First-principles data

Sc4Rh12P (Im-3m, cubic) by r2SCAN → ε_1 at 633 nm -4.7, Im(ε) at 633 nm 21
YPt5Te (P4/mmm, tetragonal) by WC → enthalpy of formation -0.53 eV per atom